Simulation summary

## IrSi3Y3 (space group No. 12)
r²SCAN results
wavelength (dip in reflectance): 630 nm
reflectance (dip in reflectance): 39 %

## Co3MgSc4 (space group No. 123)
r²SCAN results
wavelength (dip in reflectance): 580 nm
reflectance (dip in reflectance): 45 %

## HfPt6Cu5 (space group Cmmm)
r²SCAN results
wavelength (dip in reflectance): 460 nm
reflectance (dip in reflectance): 53 %

## Y2MgAu3Ga4 (space group P-4m2)
r²SCAN results
wavelength (dip in reflectance): 410 nm
reflectance (dip in reflectance): 47 %

## NbSe5 (space group Cmcm)
r2SCAN+rVV10 results
wavelength (dip in reflectance): 430 nm
reflectance (dip in reflectance): 29 %

## O4PtRh (space group No. 10)
r²SCAN results
wavelength (dip in reflectance): 620 nm
reflectance (dip in reflectance): 26 %

## B2CCe (space group No. 166)
r²SCAN results
wavelength (dip in reflectance): 620 nm
reflectance (dip in reflectance): 45 %

## BiPt7 (space group No. 225)
r²SCAN results
wavelength (dip in reflectance): 480 nm
reflectance (dip in reflectance): 56 %

## BaPtCuSb2 (space group P4/nmm)
r²SCAN results
wavelength (dip in reflectance): 610 nm
reflectance (dip in reflectance): 34 %

## CaRh2Ge2 (space group I4/mmm)
r²SCAN results
wavelength (dip in reflectance): 440 nm
reflectance (dip in reflectance): 40 %

## BaO6Sc4 (space group No. 63)
r²SCAN results
wavelength (dip in reflectance): 470 nm
reflectance (dip in reflectance): 4 %

## Ag4Bi3SnSr2 (space group No. 115)
r2SCAN+rVV10 results
wavelength (dip in reflectance): 580 nm
reflectance (dip in reflectance): 40 %

## AgCu3Se3 (space group No. 148)
r²SCAN results
wavelength (dip in reflectance): 570 nm
reflectance (dip in reflectance): 14 %

## S4SiY5 (space group No. 87)
r²SCAN results
wavelength (dip in reflectance): 660 nm
reflectance (dip in reflectance): 15 %

## AsLi3Pt2 (space group No. 141)
r²SCAN results
wavelength (dip in reflectance): 650 nm
reflectance (dip in reflectance): 51 %

## MoPdTi2 (space group No. 225)
r²SCAN results
wavelength (dip in reflectance): 600 nm
reflectance (dip in reflectance): 54 %

## HgK6O2 (space group No. 162)
r2SCAN+rVV10 results
wavelength (dip in reflectance): 740 nm
reflectance (dip in reflectance): 16 %

## AuC3Ti4 (space group No. 194)
r²SCAN results
wavelength (dip in reflectance): 510 nm
reflectance (dip in reflectance): 41 %

## IrLa2P2Pd (space group No. 187)
r²SCAN results
wavelength (dip in reflectance): 520 nm
reflectance (dip in reflectance): 27 %

## HfPd2Zr (space group No. 26)
r²SCAN results
wavelength (dip in reflectance): 400 nm
reflectance (dip in reflectance): 37 %

## Co3Ru (space group No. 194)
r²SCAN results
wavelength (dip in reflectance): 570 nm
reflectance (dip in reflectance): 62 %

## La2PtCu5 (space group Cmcm)
r²SCAN results
wavelength (dip in reflectance): 520 nm
reflectance (dip in reflectance): 46 %

## Ba2InO6Sc (space group No. 225)
r²SCAN results
wavelength (dip in reflectance): 540 nm
reflectance (dip in reflectance): 0.0 %

## V6Mo5Sb (space group Immm)
r²SCAN results
wavelength (dip in reflectance): 530 nm
reflectance (dip in reflectance): 56 %